Calculated properties

CoFeP₂O₈ (space group P2₁/m, No. 11); DFT-r2SCAN (remark: other calculations of this phase find no net moment); magnetic moment 1.00 μB/formula unit
NdRh2B2C (space group I4/mmm); vdW-DF2 (remark: another spin order may be lower); magnetic moment 2.91 μB/formula unit